Q: What does r2SCAN+rVV10 give for Cs5AsP4Se12 [P42/m]?
A: The number of electrons in occupied 5p states per Cs atom is 6.0, the occupied Cs 5p band centre relative to the VBM is -8.06 eV, the number of electrons in occupied 4s states per As atom is 2.0, the occupied As 4s band centre relative to the VBM is -9.92 eV, the number of electrons in occupied 4p states per As atom is 2.7 and the number of electrons in occupied 3p states per P atom is 3.0.

Q: What does r2SCAN+U give for Sr7Mn4O13 [P21/c]?
A: The number of electrons in occupied 3d states per Mn atom is 5.0, the occupied Mn 3d band centre relative to the VBM is -3.34 eV, the number of electrons in occupied 2p states per O atom is 5.2 and the occupied O 2p band centre relative to the VBM is -2.31 eV.

Q: What does r2SCAN+rVV10 give for Bi2CaCs2Zn [Ibam, #72]?
A: The number of electrons in occupied 6p states per Bi atom is 4.7 and the occupied Bi 6p band centre relative to the VBM is -1.10 eV.

Q: What does r2SCAN give for solongoite B3Ca2ClH4O8?
A: The number of electrons in occupied 1s states per H atom is 0.3, the occupied H 1s band centre relative to the VBM is -6.19 eV, the number of electrons in occupied 2p states per B atom is 1.1, the occupied B 2p band centre relative to the VBM is -5.07 eV, the number of electrons in occupied 2p states per O atom is 5.0 and the occupied O 2p band centre relative to the VBM is -2.92 eV.

Task: estimate the r2SCAN result for CaCo2Ge2Zn [P-3m1, #164].
Answer: number of electrons in occupied 3d states per Co atom 8.1, centre of gravity of the occupied Co 3d states with respect to the Fermi energy -1.80 eV, number of electrons in occupied 3d states per Zn atom 9.9, centre of gravity of the occupied Zn 3d states with respect to the Fermi energy -7.69 eV, number of electrons in occupied 4s states per Ge atom 1.6 and centre of gravity of the occupied Ge 4s states with respect to the Fermi energy -9.07 eV

Task: estimate the r2SCAN result for AgBa2Rh3Sn4 [P-4m2, #115].
Answer: number of electrons in occupied 5s states per Sn atom 1.5, centre of gravity of the occupied Sn 5s states with respect to the Fermi energy -7.48 eV, number of electrons in occupied 5p states per Sn atom 2.9 and centre of gravity of the occupied Sn 5p states with respect to the Fermi energy -2.60 eV

Q: What does r2SCAN give for N3Sc2Zr [Immm, #71]?
A: The number of electrons in occupied 3d states per Sc atom is 1.5, the centre of gravity of the occupied Sc 3d states with respect to the Fermi energy is -4.01 eV, the number of electrons in occupied 4d states per Zr atom is 2.3, the centre of gravity of the occupied Zr 4d states with respect to the Fermi energy is -4.47 eV, the number of electrons in occupied 2p states per N atom is 4.2 and the centre of gravity of the occupied N 2p states with respect to the Fermi energy is -4.44 eV.

Q: What does r2SCAN+U give for AgCo2F8Ga [C2/m, #12]?
A: The number of electrons in occupied 4d states per Ag atom is 9.9, the occupied Ag 4d band centre relative to the VBM is -1.14 eV, the number of electrons in occupied 3d states per Co atom is 7.1, the occupied Co 3d band centre relative to the VBM is -3.68 eV, the number of electrons in occupied 4s states per Ga atom is 0.4 and the occupied Ga 4s band centre relative to the VBM is -8.90 eV.

Q: What does r2SCAN give for Ge2LaPtRu [P4/nmm, #129]?
A: The number of electrons in occupied 5d states per Pt atom is 8.9, the centre of gravity of the occupied Pt 5d states with respect to the Fermi energy is -3.96 eV, the number of electrons in occupied 4s states per Ge atom is 1.4, the centre of gravity of the occupied Ge 4s states with respect to the Fermi energy is -9.06 eV, the number of electrons in occupied 4p states per Ge atom is 2.7 and the centre of gravity of the occupied Ge 4p states with respect to the Fermi energy is -3.54 eV.

Q: What does r2SCAN give for NiTi2Zn [P4/mmm, #123]?
A: The number of electrons in occupied 3d states per Ti atom is 3.1, the centre of gravity of the occupied Ti 3d states with respect to the Fermi energy is -1.81 eV, the number of electrons in occupied 3d states per Ni atom is 8.8, the centre of gravity of the occupied Ni 3d states with respect to the Fermi energy is -2.53 eV, the number of electrons in occupied 3d states per Zn atom is 9.9 and the centre of gravity of the occupied Zn 3d states with respect to the Fermi energy is -7.41 eV.

Q: What does r2SCAN give for AlF4K [P2_1/m, #11]?
A: The number of electrons in occupied 3p states per K atom is 6.0, the occupied K 3p band centre relative to the VBM is -9.00 eV, the number of electrons in occupied 3p states per Al atom is 0.5, the occupied Al 3p band centre relative to the VBM is -3.33 eV, the number of electrons in occupied 2p states per F atom is 5.7 and the occupied F 2p band centre relative to the VBM is -1.62 eV.

Q: What does r2SCAN+rVV10 give for Al2Si2O5(OH)4 [Cc]?
A: The number of electrons in occupied 3p states per Al atom is 0.7, the occupied Al 3p band centre relative to the VBM is -3.70 eV, the number of electrons in occupied 1s states per H atom is 0.3, the occupied H 1s band centre relative to the VBM is -5.57 eV, the number of electrons in occupied 3p states per Si atom is 0.9 and the occupied Si 3p band centre relative to the VBM is -5.08 eV.

Task: estimate the r2SCAN result for CoLa3Zn [C2/m, #12].
Answer: number of electrons in occupied 3d states per Zn atom 9.9 and centre of gravity of the occupied Zn 3d states with respect to the Fermi energy -7.09 eV

Task: estimate the r2SCAN result for IrRhVZn [F-43m, #216].
Answer: number of electrons in occupied 3d states per V atom 3.8, centre of gravity of the occupied V 3d states with respect to the Fermi energy -2.89 eV, number of electrons in occupied 4d states per Rh atom 8.4, centre of gravity of the occupied Rh 4d states with respect to the Fermi energy -3.31 eV, number of electrons in occupied 5d states per Ir atom 8.1 and centre of gravity of the occupied Ir 5d states with respect to the Fermi energy -3.61 eV

Q: What does r2SCAN give for Gd3O12Sc5 [Ia-3d, #230]?
A: The number of electrons in occupied 5d states per Gd atom is 1.1, the occupied Gd 5d band centre relative to the VBM is -2.09 eV, the number of electrons in occupied 4f states per Gd atom is 7.1, the occupied Gd 4f band centre relative to the VBM is -2.21 eV, the number of electrons in occupied 3d states per Sc atom is 1.2 and the occupied Sc 3d band centre relative to the VBM is -1.90 eV.

Q: What does r2SCAN give for GaLa3O [P4/mmm, #123]?
A: The number of electrons in occupied 4p states per Ga atom is 1.9, the centre of gravity of the occupied Ga 4p states with respect to the Fermi energy is -1.55 eV, the number of electrons in occupied 2p states per O atom is 4.7 and the centre of gravity of the occupied O 2p states with respect to the Fermi energy is -5.02 eV.

Q: What does r2SCAN give for FO2SbSr [P2_1/m, #11]?
A: The number of electrons in occupied 2p states per F atom is 5.8 and the occupied F 2p band centre relative to the VBM is -3.50 eV.

Q: What does r2SCAN give for As4O9Sm2 [P-1, #2]?
A: The number of electrons in occupied 2p states per O atom is 4.9 and the occupied O 2p band centre relative to the VBM is -3.04 eV.

Q: What does r2SCAN give for EuO7Si2Zn2 [Cmcm, #63]?
A: The number of electrons in occupied 5d states per Eu atom is 0.7, the centre of gravity of the occupied Eu 5d states with respect to the Fermi energy is -6.97 eV, the number of electrons in occupied 4f states per Eu atom is 7.0, the number of electrons in occupied 3d states per Zn atom is 9.9 and the centre of gravity of the occupied Zn 3d states with respect to the Fermi energy is -8.05 eV.

Q: What does r2SCAN give for V12MoSi3 [Pmmm]?
A: The number of electrons in occupied 3d states per V atom is 4.0, the centre of gravity of the occupied V 3d states with respect to the Fermi energy is -1.60 eV, the number of electrons in occupied 4d states per Mo atom is 5.5, the centre of gravity of the occupied Mo 4d states with respect to the Fermi energy is -2.41 eV, the number of electrons in occupied 3p states per Si atom is 3.2 and the centre of gravity of the occupied Si 3p states with respect to the Fermi energy is -3.61 eV.

Q: What does r2SCAN give for BBaO4Y [P2_1/m, #11]?
A: The number of electrons in occupied 2p states per O atom is 5.0 and the occupied O 2p band centre relative to the VBM is -2.03 eV.

Task: estimate the r2SCAN+rVV10 result for Ba2CeHgSe5 [Cmc21].
Answer: number of electrons in occupied 5p states per Ba atom 6.0, occupied Ba 5p band centre relative to the VBM -12.39 eV, number of electrons in occupied 5d states per Ce atom 2.2, number of electrons in occupied 4f states per Ce atom 1.0, occupied Ce 4f band centre relative to the VBM -1.02 eV and number of electrons in occupied 5d states per Hg atom 9.9

Q: What does r2SCAN give for Au4Ca3In2 [C2/m, #12]?
A: The number of electrons in occupied 5d states per Au atom is 9.7, the centre of gravity of the occupied Au 5d states with respect to the Fermi energy is -4.66 eV, the number of electrons in occupied 5s states per In atom is 1.5, the centre of gravity of the occupied In 5s states with respect to the Fermi energy is -5.48 eV, the number of electrons in occupied 5p states per In atom is 2.7 and the centre of gravity of the occupied In 5p states with respect to the Fermi energy is -2.51 eV.

Task: estimate the r2SCAN result for Ge2Ni2Np [I4/mmm, #139].
Answer: number of electrons in occupied 6d states per Np atom 2.6, centre of gravity of the occupied Np 6d states with respect to the Fermi energy -3.14 eV, number of electrons in occupied 5f states per Np atom 4.1, centre of gravity of the occupied Np 5f states with respect to the Fermi energy -0.85 eV, number of electrons in occupied 3d states per Ni atom 8.9 and centre of gravity of the occupied Ni 3d states with respect to the Fermi energy -2.06 eV